compound	space group	theory	spin-orbit-induced spin splitting in the valence band [meV]	conduction-band spin splitting Δ$_{c}$ [meV]
Tl$_{3}$TiOF$_{5}$	P1, no. 1	r2SCAN with spin–orbit coupling	0.00	40
CsRbMgF$_{4}$	I4mm, no. 107	r2SCAN with spin–orbit coupling	0.00	0.00